First-principles data

We ran hybrid DFT (HSE06) on Hg4CdMgTe6 [P3m1, No. 156] (+1.5% biaxial strain in the (0001) plane, other dimensions held) and found that its calculated VBM–CBM gap is 0.34 eV.